DFT results

[r2SCAN+rVV10] orthorhombic BiAgLiNa (space group Pbam): density = 4.79 g/cm³, E_hull (compound itself excluded from the hull) = 210 meV per atom, E_coh = 2.30 eV/atom, density of states at the Fermi level = 0.03 per eV per atom
[r2SCAN+U] monoclinic MnCoBi₂O₆ (space group P2₁/c): density = 8.82 g/cm³, E_hull (compound itself excluded from the hull) = 21 meV per atom
[r2SCAN meta-GGA] hexagonal Co₃ScB₂ (space group P6/mmm): density = 6.68 g/cm³, E_hull (compound itself excluded from the hull) = 7 meV per atom, E_coh = 5.56 eV/atom, density of states at the Fermi level = 0.33 per eV per atom
[r2SCAN+D4] orthorhombic YSeF (space group Pmmn): density = 4.29 g/cm³, E_hull (compound itself excluded from the hull) = 151 meV per atom
[r2SCAN meta-GGA] SrZnIn (space group P-6m2): density = 5.39 g/cm³, E_coh = 2.32 eV/atom, density of states at the Fermi level = 0.45 per eV per atom
[DFT (PBE)] rhombohedral Th₃K₄O₈ (space group R3̄m): density = 5.43 g/cm³, E_coh = 5.86 eV/atom
[vdW-DF-cx] trigonal SnBaI (space group P3̄m1): density = 5.11 g/cm³, E_hull (compound itself excluded from the hull) = 82 meV per atom, density of states at the Fermi level = 0.04 per eV per atom
[r2SCAN+U] monoclinic Pa₂MnO₆ (space group C2/c): density = 8.97 g/cm³
[DFT (PBEsol)] cubic InRb (space group Fd3̄m): density = 4.923 g/cm³, average nearest-neighbour interatomic distance = 3.527 Å, unit cell dimension a = 8.146 Å, average nearest-neighbor distance at the 8-coordinate Rb site = 3.527 Å
[r2SCAN meta-GGA] hexagonal NiY₂As₂ (space group P6₃/mmc): density = 6.22 g/cm³, E_hull (compound itself excluded from the hull) = 36 meV per atom, E_coh = 5.14 eV/atom, density of states at the Fermi level = 0.24 per eV per atom
[r2SCAN+D4] trigonal ScCuS₂ (space group P3m1): density = 4.00 g/cm³, E_hull (compound itself excluded from the hull) = -30 meV per atom
[r2SCAN+U] tetragonal Ti₂Ba₄O₅Cl₄ (space group P4/mmm): density = 4.85 g/cm³, E_hull (compound itself excluded from the hull) = 69 meV per atom
[r2SCAN meta-GGA] inverse spinel SnMg₂O₄ (space group Imma): density = 4.76 g/cm³, E_coh = 5.08 eV/atom; vs observed: SnMg2O4 (Fd-3m): density 4.74 g/cm³
[r2SCAN meta-GGA] triclinic CuCs₃Br₂F₃ (space group P1̄): density = 4.05 g/cm³, E_hull (compound itself excluded from the hull) = 37 meV per atom, E_coh = 3.42 eV/atom
[r2SCAN+rVV10] trigonal CrTlTe₂ (space group P3̄m1): density = 7.47 g/cm³, E_hull (compound itself excluded from the hull) = -23 meV per atom, E_coh = 3.21 eV/atom, density of states at the Fermi level = 0.15 per eV per atom
[r2SCAN+rVV10] ScC2N3Te (space group Pmma): density = 2.80 g/cm³, E_hull (compound itself excluded from the hull) = 472 meV per atom, E_coh = 5.45 eV/atom